crystal	space group	functional	remark	magnetic moment per atom [μB/atom]
F5LiNTc	P-1	r2SCAN meta-GGA	-	0.00
AgK3S2	Ibam	r2SCAN meta-GGA	-	0.00
Cl3FeOZn	Pmm2	r2SCAN+U+rVV10	-	0.00
NaCa4Al3O9	R-3	r2SCAN meta-GGA	-	0.00
Ba5Ge3	I4/mcm	r2SCAN meta-GGA	-	0.00
LiAcTi2O6	Pmm2	r2SCAN+rVV10	-	0.00
S3ScY	Pnma	HSEsol	-	0.00
Na3MgNbO5	P-1	r2SCAN meta-GGA	-	0.00
LiAl(TeO3)2	P3m1	r2SCAN meta-GGA	-	0.00
CrF3	Fddd	r2SCAN+rVV10	-	0.75
Mg(N3)2	C2/m	r2SCAN+rVV10	-	0.00
HfOsBe2	Amm2	r2SCAN meta-GGA	-	0.00
Br2ITi	Cmcm	r2SCAN+U+rVV10	the magnetic order is undecided	0.25
Cd2Te3Tl2	I-4m2	r2SCAN meta-GGA	-	0.00
Li5N3Zr	Imm2	r2SCAN meta-GGA	-	0.00
β-GaLiO2	-	r2SCAN+rVV10	-	0.00